Computed values

Crystal; Symmetry; Method; Small-sphere absorption in water over the 400–700 nm range [μm²/μm³]; Small-sphere absorption in water over the 700–1350 nm range [μm²/μm³]
BaAgAu10; No. 47; r2SCAN meta-GGA; 24; 6.9
Cu5Au6Ga; No. 10; r2SCAN meta-GGA; 28; 1.6
YPdCu2Ga4; R-3m; r2SCAN meta-GGA; 14; 6.7
NiAuGa; No. 12; r2SCAN meta-GGA; 17; 3.6
Y2TiNi3Ge4; No. 115; r2SCAN meta-GGA; 16; 5.0
CoPtZnAl; No. 216; r2SCAN meta-GGA; 20; 4.4
ordered Ta0.0625Nb0.9375; No. 65; r2SCAN meta-GGA; 13; 4.6
MoMnRhGe; No. 216; r2SCAN meta-GGA; 7.6; 2.6
CsK2CeBr8; No. 10; r2SCAN+rVV10; 8.4; 13
AuSnTe3; P-1; r2SCAN+rVV10; 12; 4.1
La3Mg2Pd4; No. 12; r2SCAN meta-GGA; 24; 5.6
TaIrGa; No. 187; r2SCAN meta-GGA; 8.2; 7.2
Mo3PtCuN; No. 198; r2SCAN meta-GGA; 8.9; 2.5
Sm2CdGe2; No. 127; r2SCAN meta-GGA; 11; 4.6
LiPb2Br6; No. 58; r2SCAN+rVV10; 5.3; 5.7
Zr3PtAl3Ge2; P-62m; r2SCAN meta-GGA; 12; 4.2
CuCoSe6; P-1; r2SCAN meta-GGA; 14; 5.2
Nb14WRh; No. 65; r2SCAN meta-GGA; 12; 3.5
LaPd4Bi; F-43m; r2SCAN meta-GGA; 14; 5.2
Sc5Ir4In; No. 123; r2SCAN meta-GGA; 19; 3.9
LaPdZn2; No. 63; r2SCAN meta-GGA; 17; 6.0
Zr3Co2Rh; P4/mmm; r2SCAN meta-GGA; 13; 7.0
CaMg4Ag; No. 51; r2SCAN meta-GGA; 14; 3.7
LaNiCu11; No. 12; r2SCAN meta-GGA; 18; 3.8
LaNiRhB2C; No. 119; r2SCAN meta-GGA; 16; 5.1
Hf5ZrRu4; P4/mmm; r2SCAN meta-GGA; 12; 4.8
Ti3ZnN; No. 221; r2SCAN meta-GGA; 14; 3.9
La3Pd3Zn; No. 63; r2SCAN meta-GGA; 23; 4.9
CaNiRhAs2; No. 119; r2SCAN meta-GGA; 22; 7.6
La2Ir5Cu5; No. 47; r2SCAN meta-GGA; 15; 3.7
Rh5Ir4Zn; No. 123; r2SCAN meta-GGA; 7.4; 1.9
HoAsS; No. 62; r2SCAN meta-GGA; 16; 3.2